r2SCAN gives SrZn2AlGe (Imm2) a states at the Fermi level of 0.22 per eV per atom.

r2SCAN predicts that Hf3NbC4 (Cmmm) has a states at the Fermi level of 0.19 per eV per atom.

r2SCAN gives Pd₃PtGe (#12) a states at the Fermi level of 0.46 per eV per atom.

r2SCAN gives CaPt₄Bi (#216) a states at the Fermi level of 0.79 per eV per atom.

r2SCAN predicts that BaAu₄Ga₄ (#137) has a states at the Fermi level of 0.40 per eV per atom.

r2SCAN gives La₆CoNi₂ (#14) a states at the Fermi level of 0.98 per eV per atom.

r²SCAN+rVV10 predicts that SrLaTe₂ (#166) has a states at the Fermi level of 0.49 per eV per atom.

r2SCAN gives Ag₅Zn₆Ga (#71) a states at the Fermi level of 0.23 per eV per atom.